Simulation summary

Crystal	Symmetry	Functional	Strongest infrared line [cm-1]	Strongest infrared line's intensity [km/mol]	Total infrared intensity [km/mol]	Highest polar longitudinal frequency [cm-1]
triclinic Sr$_2$CoIrO$_6$	P$\bar{1}$	r2SCAN+U and HSE06	608	1518	10004	739